Calculated properties

[r2SCAN with HSE06 band edges] layered perovskite Sr2TiO4, Al_Ti, at the defect's most favorable μ limit (remark: further charges may be stable): formation energy with Fermi level at valence band top (charge +1) = 0.91 eV
[DFT-r2SCAN] half-Heusler ScPtSb, at a temperature of 300 K: median free path (heat carriers) = 83 nm, median speed (heat carriers) = 2.2 km/s, median lifetime (heat carriers) = 37 ps
[rev-vdW-DF2] Li3IrPd4Cd4In4 (Fm-3m, no. 225): density = 9.32 g/cm³, energy above competing phases = 17 meV/atom, states at Fermi level = 0.33 per eV per atom
[WC] Cu2HgSiS3Se (Cm, no. 8): hole mass (harmonic mean over directions) = 0.315 m_e
[DFT-r2SCAN] HfZrBiP (P63mc): resistivity times mean free path along worst axis = 47.8 ×10⁻¹⁶ Ω m²
[r2SCAN+rVV10 shifted to the HSE06 gap] C2H9N9O (P-1): refractive index at long wavelengths = 1.68, electronic permittivity = 2.83, refractive index at 589 nm = 1.71, birefringence at long wavelengths = 0.172, birefringence at 589 nm = 0.186, Abbe number = 45
[DFT-r2SCAN] BaRhSn5 (P4/mmm, no. 123): states at Fermi level with spin-orbit coupling = 0.27 per eV per atom
[DFT-r2SCAN] BaGaTeO6 (P-31c): sizes of spin moments (with spin-orbit coupling, O) = 0.15 μB, net spin moment (with spin-orbit coupling) = 1.00 μB per formula unit
[r2SCAN+U+rVV10 shifted to the HSE06 gap] KTl2TiBr6 (P-1, no. 2): theoretical onset above band gap = 1.15 eV, onset of direct absorption at 10 per μm = 3.77 eV, direct absorption at 589 nm = 0.00 per μm, efficiency of an ideal solar cell 0.5 μm thick by direct absorption = 2.7 %
[DFT-r2SCAN] Rb3Ta(O2)4(110) slab (I-42m, no. 121), top layer a half layer of Rb, then O: outer atoms move out from slab middle (Rb) = -0.24 Å
[DFT-r2SCAN] Ag2CdSnTe4 (Pc, no. 7): energy of formation = -0.27 eV per atom
[DFT-r2SCAN] ScPdPtCu (F-43m, no. 216): states at Fermi level with spin-orbit coupling = 0.46 per eV per atom
[DFT-r2SCAN] GdCu4Tl (F-43m, no. 216): field gradient Vzz (Gd) = -0.03 ×10²¹ V/m², field gradient Vzz (Cu) = -5.65 ×10²¹ V/m², field gradient's asymmetry (Cu) = 0.00, quadrupole coupling size (Cu) = 30.1 MHz, highest NQR line (Cu) = 15.0 MHz, field gradient Vzz (Tl) = -0.24 ×10²¹ V/m²
[r2SCAN with HSE06's shift] non-crystalline SnGaZnOx (Sn:Ga:Zn = 56:24:20) (remark: a learned potential made the glass): refractive index at 633 nm = 2.026
[DFT-r2SCAN] zinc-blende BeS (F-43m), (110) surface, ending in BeS over BeS, from the bulk band edges: surface electron affinity = 3.12 eV
[DFT-HSE06] Ir2CuZn (P4mm, no. 99), uniaxial ε_[100] = +1.5%, ε_⊥ = 0: lowest optical phonon at the zone centre (negative if imaginary) = 107.7 cm⁻¹
[Slack's formula on r2SCAN's elastic constants] Cu7MgGe8O24 (P2/m, no. 10): lattice thermal conductivity at 300 K by Slack's formula = 1.1 W/(m K)
[DFT-r2SCAN] Ni2RhPtGe2 (P4mm): reflectance (450 nm) = 47 %, reflectance (550 nm) = 52 %, reflectance (633 nm) = 54 %, reflectance (650 nm) = 54 %
[PET-OMat-S (machine-learned potential)] Pd4Cu3As (I4/mmm, no. 139), V_Cu^0 (next to 4 As, 2 Cu and 8 Pd), relative to the pure elements, supercell of 32 atoms: defect formation energy = 0.33 eV
[r2SCAN with HSE06 band edges] SnTa2O6 (C2/c, no. 15), Ti_Ta, at the defect's most favorable μ limit (remark: further charges may be stable): formation energy with Fermi level at valence band top (charge -1) = 1.76 eV, formation energy with Fermi level at valence band top (charge -2) = 4.24 eV
[DFT-r2SCAN] Fe2CrGa (F-43m, no. 216): electrons per atom (filled shells, Ga 4p) = 2.8, band centre from the Fermi level (filled shells, Ga 4p) = -3.46 eV
[DFT-r2SCAN] Sc4FeRu (P4/mmm, no. 123): states at the Fermi level per eV per atom of its element (Sc 3d) = 0.39, states at the Fermi level per eV per atom of its element (Fe 3d) = 1.18, states at the Fermi level per eV per atom of its element (Ru 4d) = 0.079
[Meep, on r2SCAN with the gap of HSE06] Ba3GaN3HF (P-1, no. 2): wire-grid extinction ratio at 193 nm = 36.6 dB, wire-grid transmittance at 193 nm = 29 %
[PBEsol, from the optical spectrum] Y3Zr2N4 (P-3m1, no. 164), wavelength: 633, thickness: 10: plasma energy of the free electrons = 2.86 eV
[r2SCAN + spin-orbit coupling] In2Se5 (Cc, no. 9), holes: Seebeck coefficient at 600 K (doping 1e+18 per cm³) = 679 μV/K, Seebeck coefficient at 600 K (doping 1e+19 per cm³) = 481 μV/K, Seebeck coefficient at 600 K (doping 1e+20 per cm³) = 285 μV/K, Seebeck coefficient at 600 K (doping 1e+21 per cm³) = 107 μV/K
[r2SCAN+rVV10] hexagonal niobium disilicide (0001) on top of AlB2-type ytterbium disilicide (11-20): work of separation = 2.30 J/m², shortest distance across = 2.30 Å
[DFT-HSE06] As in place of Si at the interface of NiSi(100) on Si(111), 1.3×10¹⁴ per cm² (remark: a nearly equal site gives another shift; an idealized interface; the same calculation in r2SCAN failed its lab check): electron barrier = 0.39 eV, hole barrier = 0.76 eV
[r2SCAN+rVV10] La3Y3ScSe8 (R-3m, no. 166): mean Bader basin volume (La) = 23.1 Å³, mean Bader basin volume (Y) = 15.8 Å³, mean Bader basin volume (Sc) = 11.8 Å³, mean Bader basin volume (Se) = 34.0 Å³
[r2SCAN+rVV10] ordered Mg0.5Hg0.5I (R-3m, no. 166): distance to the next valence band = 1.53 eV
[r2SCAN+U+rVV10] KMnBr5 (P-1): electron density of states mass = 2.7 m_e, effective density of conduction states at 300 K = 1.1e+20 per cm³, distance to the next conduction band of its spin = 0.43 eV, distance to the conduction bottom of the other spin = 0.76 eV, hole mass = 2.6 m_e, hole density of states mass = 4.8 m_e
[DFT-PBEsol] Sr2CuN2 (I4/mmm): bulk modulus = 77 GPa
[DFT-HSE06] Zr4SiC2P (P-6m2): theoretical band gap = 0.00 eV